Simulation summary

crystal  space group  method  result
YIrCuSi2  I-4m2  DFT (r2SCAN)  density of states at the Fermi energy including spin-orbit interaction 0.49 per eV per atom; E_coh (SOC) 5.56 eV per atom
Ta2IrB2  Immm  DFT (r2SCAN)  density of states at the Fermi energy including spin-orbit interaction 0.45 per eV per atom; E_coh (SOC) 7.53 eV per atom
Fe8Ir  I4/mmm, #139  DFT (r2SCAN)  density of states at the Fermi energy including spin-orbit interaction 0.71 per eV per atom; E_coh (SOC) 4.88 eV per atom
Nd3Pt4  R-3  DFT (r2SCAN)  density of states at the Fermi energy including spin-orbit interaction 0.45 per eV per atom